Compound & Space group & Theory & d(log moment)/d(log volume) & Bulk modulus [GPa] \\
\hline
tetragonal Cu6TaO8 & I422 & DFT-r2SCAN & 1.80 & 128 \\
orthorhombic Co3B & Pnma & DFT-r2SCAN & 1.02 & 241 \\
hexagonal Ti6PtBi2 & P-62m & DFT-r2SCAN & 7.18 & 102 \\
tetragonal Ti6FeRh & I4/mmm & DFT-r2SCAN & 6.18 & 127 \\